Formula & Symmetry & Case & Method & Remark & Result \\
\hline
triclinic NiMn3Sn2(PO4)6 & P1 & - & r2SCAN+U & - & energy above hull 109 meV/atom; density 3.88 g/cm³; formation energy with spin-orbit coupling -2.180 eV/atom \\
tetragonal Ba3Sn2 & P4_32_12 & - & the study of doping limits (r2SCAN, against HSE06's band edges) & - & n-type doping limit below the conduction-band bottom -0.159 eV; p-type doping limit above the valence-band top -0.32 eV \\
orthorhombic BaIrIn3 & Pnma & - & r²SCAN & - & mean Bader basin volume (Ba) 28.4 Å³; mean Bader basin volume (Ir) 26.1 Å³; mean Bader basin volume (In) 25.0 Å³ \\
ScPd6Zn & P4/mmm & - & r²SCAN & - & states at the Fermi level per eV per atom of its element (Sc 3d) 0.35; states at the Fermi level per eV per atom of its element (Pd 4d) 0.79; states at the Fermi level per eV per atom of its element (Zn 3d) 0.012 \\
CuI (110) (F-43m) on SiO2 (110) (I-42d) & - & - & r2SCAN+rVV10 & - & work of separation 0.64 J/m²; shortest distance across 1.89 Å; interface dipole -1.78 eV \\
monoclinic CuNb2O6 & P21/c & (010) surface, ending in half a plane of Cu over O, O, Nb, O, O, Nb, O, O and Cu & r²SCAN & - & moment within spheres of topmost atoms (Cu) 0.62 μB \\
rhombohedral Y2VCo16 & R3m & - & r²SCAN & - & magnetisation 1.18 T; spin polarisation at Fermi level -52 % \\
hexagonal Ba3Y4O9 & P6_322 & - & DD-RSH-CAM with spin-orbit coupling & - & theoretical excess of the least direct gap over the band gap by DD-RSH-CAM 0.15 eV \\
Nb3CrAl2C2 & P3m1 & - & RPA@r2SCAN & doubtful: it includes the strain energy of another functional's geometry & formation energy -0.47 eV per atom \\
rhombohedral Na3Mn3CrSe8 & R-3m & - & r²SCAN & - & states at the Fermi level per eV per atom of its element (Mn 3d) 0.40; states at the Fermi level per eV per atom of its element (Cr 3d) 0.13; states at the Fermi level per eV per atom of its element (Se 4p) 0.39 \\
orthorhombic ZnBeSe2 & Pmn2_1 & p-type carriers & r2SCAN with spin–orbit coupling & - & highest power factor over relaxation time (with a coefficient of at least 100 microvolt per K, 600 K) 13 ×10¹⁰ W/(m K² s) \\
orthorhombic FrVOF3 & Pbam & - & r2SCAN+U & - & net magnetic moment 0.00 μB per atom \\
cubic NaBi2Sb3O11 & Pn-3 & - & r²SCAN & - & mean electron effective mass 2.00 electron masses \\
orthorhombic RhNbO4 & Cmmm & - & r²SCAN & - & elastic constant (C11) 512 GPa; elastic constant (C12) 34.9 GPa; elastic constant (C13) 195 GPa; elastic constant (C22) 469 GPa; elastic constant (C23) 159 GPa; elastic constant (C33) 510 GPa \\
SrCa3Se4 & Pm-3m & - & PBEsol & - & density 4.106 g/cm³; mean distance to the nearest neighbour 2.980 Å; lattice constant a 5.961 Å; mean distance from Sr to its 6 nearest neighbours 2.980 Å; mean distance from Ca to its 6 nearest neighbours 2.980 Å \\
rhombohedral cerium oxyfluoride & - & - & r2SCAN+U & - & magnetisation 0.25 T \\